Computed values

We ran r2SCAN on La4RuIn12 (Im-3m) and found that its unscreened free-carrier plasma energy ħω_p is 3.24 eV, its ħω of the lowest plasmon is 12.02 eV, its Q_LSP (−ε′/ε″) at 633 nm is 0.16, its solar absorptivity of the opaque material is 37 %, its visible light transmittance of a 10 nm film is 19 % and its absorptive part ε_2 of the interband dielectric function averaged from 800 to 2500 nm is 43.